First-principles data

Task: estimate the r²SCAN+rVV10 result for Cs3LaBi2S6 (space group C2/m).
Answer: conventional cell volume (24 atoms) 739.7 Å³

Q: What does DFT-r2SCAN give for HfZr2Ti3Nb3Ga3 (space group Cmm2)?
A: The conventional cell volume (Z = 2) is 433.2 Å³.

Task: estimate the DFT-HSE06 result for monoclinic La2ZnPdO6 (space group P2_1/c, monoclinic).
Answer: conventional cell volume 248.4 Å³ and number of atoms in the cell 20

Q: What does HISS+SOC give for TiAl8 (space group I4/mmm)?
A: The conventional cell volume (Z = 2) is 288.5 Å³ and the volume per atom is 16.03 Å³.

Task: estimate the DFT-PBEsol result for orthorhombic Ca4TeSF4 (space group Cmmm, orthorhombic).
Answer: conventional cell volume 354.8 Å³ and number of formula units Z 2

Task: estimate the mBEEF result for ZnHg4S4Te (space group I-4).
Answer: conventional cell volume 526.3 Å³, number of formula units Z 2 and volume per atom 26.32 Å³

Q: What does PET-OMat-S (machine-learned potential) give for tetragonal ScNbGa2 (space group P4/mmm, tetragonal)?
A: The conventional cell volume is 70.22 Å³ and the number of formula units Z is 1.

Q: What does r²SCAN+D3(BJ)-ATM give for monoclinic BaCaCuO3 (space group C2/m, monoclinic)?
A: The conventional cell volume is 346.5 Å³ and the number of formula units Z is 4.